Pt₅Li (space group #123)
functional: PBEsol
lowest zone-center optical phonon frequency (negative if imaginary): 45.54 cm-1

TiV₂Cr (space group #123)
functional: PBEsol
lowest zone-center optical phonon frequency (negative if imaginary): 102.4 cm-1

BaMnGe (space group P4/nmm)
functional: r²SCAN
remark: doubtful: it relaxed to a cell whose proportions differ from the given one's by over 8%
lowest zone-center optical phonon frequency (negative if imaginary): 61.50 cm-1

Nb2AuC (space group R-3m), +0.5% biaxial strain in the (10-10) plane
functional: PBEsol
lowest zone-center optical phonon frequency (negative if imaginary): 75.75 cm-1

Ba₂IrZnN (space group #123), -2% uniaxial strain along [110]
functional: r²SCAN
lowest zone-center optical phonon frequency (negative if imaginary): 23.35 cm-1

Cs₂SrCd₂S₄ (space group #12), on the lattice of Cs2SrZn2S4
functional: r²SCAN
lowest zone-center optical phonon frequency (negative if imaginary): 50.25 cm-1
mean electronic dielectric constant ε∞: 4.344
zero-frequency electronic refractive index (directional average): 2.084

V₃In (space group #223)
functional: HSE06
lowest zone-center optical phonon frequency (negative if imaginary): 61.48 cm-1

In₃Ga₅P₂As₆ (space group #160), at 2 GPa
functional: PBEsol
lowest zone-center optical phonon frequency (negative if imaginary): 25.16 cm-1

LiCaBO₃ (lithium calcium borate) (space group #2)
functional: r²SCAN
lowest zone-center optical phonon frequency (negative if imaginary): 109.0 cm-1
mean electronic dielectric constant ε∞: 2.739
zero-frequency electronic refractive index (directional average): 1.655

KAsF₄ (space group #5), +1.5% biaxial strain in the (001) plane
functional: PBEsol
lowest zone-center optical phonon frequency (negative if imaginary): 71.59 cm-1
mean electronic dielectric constant ε∞: 2.197
zero-frequency electronic refractive index (directional average): 1.482

NbW₂C (space group #63)
functional: HSE06
lowest zone-center optical phonon frequency (negative if imaginary): 33.22 cm-1

Al₄CO₄ (aluminum tetraoxycarbide) (space group #36), +1.5% uniaxial strain along [001]
functional: r²SCAN
lowest zone-center optical phonon frequency (negative if imaginary): 159.1 cm-1

Pt₅Pd (space group #65)
functional: r²SCAN
lowest zone-center optical phonon frequency (negative if imaginary): 100.5 cm-1

CuHg₂GaSe₄ (space group #82), +1.5% shear strain between [110] and [001]
functional: r²SCAN
lowest zone-center optical phonon frequency (negative if imaginary): 28.70 cm-1

Pb₂CdSSe₂ (space group #164)
functional: r²SCAN
lowest zone-center optical phonon frequency (negative if imaginary): 45.02 cm-1

Ba₂Cd₃AuGe₄ (space group #21)
functional: PET-MAD-S 1.6 (machine-learned potential)
lowest zone-center optical phonon frequency (negative if imaginary): 20.94 cm-1